According to r2SCAN meta-GGA, FeNi$_2$Zn [#123] has an atomic volume of 11.4 Å³ per atom.

At the r2SCAN+rVV10 level, SrGdCuTeS2 [Cmcm] shows an E$_{hull}$ of 59 meV atom⁻¹, an E$_{coh}$ of 4.89 eV/atom, a ρ$_{calc}$ of 5.37 g/cm3 and a ΔE$_f$ with SOC of -1.716 eV/atom.